Computed values

Ba2IrZnN [P4/mmm]; HSE06 hybrid DFT; cell volume: 126.8 Å³; number of formula units Z: 1
YNiSi3 [Cmmm]; revPBE+D3; cell volume: 311.6 Å³; number of formula units Z: 4; volume per atom: 15.58 Å³